DFT results

Ta5Mn in C2/m was studied in r²SCAN, where its formation energy equals 0.02 eV per atom. Within MACE-MPA-0 (machine-learned potential), K2PdO2 in Cmc21 is found to have a volume of 17.5 Å³ per atom. δ-Pd2Al3 in P-3m1 (+2% uniaxial strain along [1-100]) was studied in r²SCAN, where its density of states within about 0.2 eV of the Fermi level equals 0.216 states/eV per atom, its energy relative to the unstrained cell equals 3.446 meV/atom and its uniaxial stress, positive in tension equals 3.442 GPa. ScIn3GaN5 in R3m was studied in r2SCAN+rVV10, where its volume equals 14.4 Å³ per atom. C5H3BrOS in P21/c was studied in r2SCAN+rVV10, where its mean Bader charge (C) equals 0.10 e, its mean Bader charge (H) equals 0.12 e, its mean Bader charge (O) equals -1.19 e, its mean Bader charge (S) equals 0.36 e and its mean Bader charge (Br) equals -0.02 e. C13H13BrN2O3 in P-1 was studied in r2SCAN+rVV10, where its mean Bader charge (C) equals 0.31 e, its mean Bader charge (H) equals 0.10 e, its mean Bader charge (O) equals -1.18 e, its mean Bader charge (N) equals -0.85 e and its mean Bader charge (Br) equals -0.09 e. The point defect Cl_O in C16H6O8Pb2 in C2/m (site 8j at 0.2 0.19 0.79, in equilibrium with the phases into which the crystal would decompose) was studied in r2SCAN+rVV10 with HSE06 band edges, where its formation energy with Fermi level at valence band top (charge 0) equals 2.96 eV and its formation energy with Fermi level at valence band top (charge -1) equals 6.91 eV. Li2CaZrF8 in I-4 was studied in r2SCAN+SOC, where its valence spin splitting equals 1 meV and its conduction spin splitting equals 5 meV. Within r2SCAN+SOC, n-type conduction in Rb3PdF5 in P4/mbm (remark: The electrons are so heavy that they may hop rather than move in bands, which the calculation assumes) is found to have a highest power factor over relaxation time (300 K) of 1.1 ×10¹⁰ W/(m K² s), a highest power factor over relaxation time (600 K) of 0.59 ×10¹⁰ W/(m K² s) and a highest power factor over relaxation time (900 K) of 0.40 ×10¹⁰ W/(m K² s). Zn3As2 in P42/nmc was studied in r²SCAN, where its electron mass (in the ab plane) equals 0.13 m_e and its electron mass (along c) equals 0.18 m_e. ScRuRhIn in Pmmm was studied in r²SCAN, where its resistivity times mean free path along worst axis equals 13.9 ×10⁻¹⁶ Ω m². AuSb2Xe2F12 in P-1 was studied in r2SCAN+rVV10, where its quadrupole coupling size (Xe) equals 210 MHz and its highest NQR line (Xe) equals 105 MHz. Within r2SCAN+rVV10, the random-alloy phase of Ti3TeSe3 in C2/m is found to have a mean nearest neighbour distances (Ti–Te) of 2.79 Å and a mean nearest neighbour distances (Ti–Se) of 2.64 Å. Within HSE, Ca3MoO6 in R-3 is found to have an electronic permittivity of 3.74, a refractive index of 1.93, a birefringence of 0.045, a reflectance below the gap of 0.101 and an electronic polarisability of 15.7 Å³ per formula unit. SrFe2C2 in I4/mmm was studied in r²SCAN, where its density equals 5.856 g/cm³, its mean distance to the nearest neighbour equals 2.137 Å, its lattice constant a equals 3.485 Å, its lattice constant c equals 10.43 Å and its mean distance from the Fe site to its 4 nearest neighbours equals 1.901 Å. Within r²SCAN, TaMnRh6 in P4/mmm (remark: metallic, and in good metals electrons carry most of the heat) is found to have a bulk over shear modulus of 1.84, a longitudinal sound speed of 5.86 km/s, a transverse sound speed of 3.29 km/s, a mean sound speed of 3.66 km/s, a Debye temperature of 451 K and a minimum lattice thermal conductivity of 1.2 W/(m K). Within r²SCAN, Pd4Ge in Cmmm is found to have a density of 10.47 g/cm³, a mean distance to the nearest neighbour of 2.477 Å, a lattice constant a of 4.032 Å, a lattice constant b of 9.985 Å, a lattice constant c of 3.925 Å and a mean distance from the Ge site to its 8 nearest neighbours of 2.480 Å. C14H14N12O6Zn in P-1 was studied in r2SCAN+rVV10, where its distance to the next valence band equals 0.13 eV. Sr5Au2O8 in I4/mmm (at 300 K) was studied in r²SCAN, where its lattice thermal conductivity within one 100 nm grain (a) equals 3.2 W/(m K), its lattice thermal conductivity within one 100 nm grain (b) equals 3.2 W/(m K) and its lattice thermal conductivity within one 100 nm grain (c) equals 3.8 W/(m K). Within r²SCAN, HfTaAs(001) in Pnma is found to have a work function of 4.15 eV. Within r2SCAN+rVV10, HgAs2 in P-3m1 is found to have a formation energy of 0.04 eV per atom. Within r²SCAN, Au8Ge2Bi in C2/m is found to have a nearest neighbours (Au–Ge) of 2.52 Å, a nearest neighbours (Au–Au) of 2.71 Å and a nearest neighbours (Au–Bi) of 3.07 Å. Within LDA, Ba2CdPBi in Cmc21 is found to have a computed smallest direct gap of 0.280 eV. BaCa2Zn2 in P21/m was studied in r²SCAN, where its nearest neighbours (Zn–Zn) equals 2.54 Å, its nearest neighbours (Ca–Zn) equals 3.00 Å and its nearest neighbours (Ba–Zn) equals 3.44 Å. CsCd2VCl8 in P-1 was studied in r2SCAN+U+rVV10, where its electron effective mass equals 6.50 electron masses. Within r2SCAN+rVV10, Ba4AsS2 in Cmcm is found to have a field gradient Vzz (As) of -8.83 ×10²¹ V/m², a field gradient's asymmetry (As) of 0.74, a quadrupole coupling size (As) of 66.4 MHz, a highest NQR line (As) of 36.1 MHz, a field gradient Vzz (S) of -0.23 ×10²¹ V/m² and a field gradient's asymmetry (S) of 0.99. Within RPA@r2SCAN, MoPt2 in I4/mmm is found to have a formation energy of -0.26 eV per atom. Tl2GdP2S7 in C2/m was studied in r2SCAN+rVV10 shifted to the HSE06 gap, where its onset of direct absorption at 1 per μm equals 3.35 eV, its computed onset above band gap equals 0.36 eV, its onset of direct absorption at 10 per μm equals 3.92 eV, its direct absorption at 589 nm equals 0.00 per μm and its efficiency of an ideal solar cell 0.5 μm thick by direct absorption equals 2.3 %. Within r²SCAN, Y2Ir4AlGe3 in P-4m2 is found to have a field gradient Vzz (Y) of 3.03 ×10²¹ V/m², a field gradient's asymmetry (Y) of 0.45, a field gradient Vzz (Al) of -1.07 ×10²¹ V/m², a field gradient's asymmetry (Al) of 0.00, a quadrupole coupling size (Al) of 3.80 MHz and a highest NQR line (Al) of 1.14 MHz. Within r²SCAN, RhPdAl2 in P4/mmm is found to have a formation energy of -0.99 eV per atom. Within r2SCAN+D3(BJ), Cu3AsS3Se in Cm (-2.25% biaxial strain in the (010) plane) is found to have a density of states within about 0.2 eV of the Fermi level of 0.101 states/eV per atom. Within r²SCAN, La2Ni2GeP in P-6m2 is found to have an elastic constant (C11) of 162 GPa, an elastic constant (C12) of 93.8 GPa, an elastic constant (C13) of 66.3 GPa, an elastic constant (C33) of 151 GPa and an elastic constant (C44) of 45.7 GPa.